Formula	Theory	Gap slope with pressure [meV/GPa]	Calculated gap slope with log volume [eV]	Calculated least direct gap slope with log volume [eV]	Hydrostatic bulk modulus [GPa]
Nowotny–Juza LiZnAs	r2SCAN meta-GGA	86.9	-5.31	-5.31	61.1